First-principles data

CaGa2Te2S2 (R-3m)
functional: r2SCAN
computed Kane energy E_P of the lowest direct interband transition: 6.54 eV

trigonal BaCu2S4Sn (P3121, No. 152), (10-10) facet, terminated by half a plane of S, with Sn, S and Cu beneath and, on the other side, terminated by half a plane of S, with S and CuS beneath
functional: r2SCAN
mean specific surface energy: 0.56 J/m^2
tensile surface stress averaged over both faces and all in-plane directions: 0.2 N/m

tetragonal O6Rh2W (P42/mnm, No. 136), conduction electrons
functional: r2SCAN with spin–orbit coupling
remark: The undoped crystal's own electrons and holes change the coefficient by 10 μV/K or more up to 10¹⁹ per cm³ at 300 K, up to 10²⁰ at 600 K and up to 10²⁰ at 900 K, and the second set's often at heavier doping and lower temperature too. Those values hang on the gap, and on giving electrons and holes the same relaxation time. r2SCAN usually makes a gap too narrow. HSE06 gives these bands a gap of 1.21 eV
Seebeck coefficient α for a doping density of 1e+18/cm³ at 300 K: -27 μV K⁻¹
Seebeck coefficient α for a doping density of 1e+19/cm³ at 300 K: -50 μV K⁻¹
Seebeck coefficient α for a doping density of 1e+20/cm³ at 300 K: -89 μV K⁻¹
Seebeck coefficient α for a doping density of 1e+21/cm³ at 300 K: -50 μV K⁻¹

ZnGeAsP (I212121)
functional: r2SCAN
bulk modulus: 77 GPa